{"compound": "Mg₆RhIn₂", "space_group": "P6̄2m", "method": "r2SCAN", "volume of the conventional unit cell [Å³]": 186.1, "number of atoms in the cell": 9}